First-principles data

* amorphous Hf60Al16Zr16Ta8 oxide: r2SCAN+rVV10 (remark: a learned potential made the glass) electronic dielectric constant 4.23, total static dielectric constant 20.2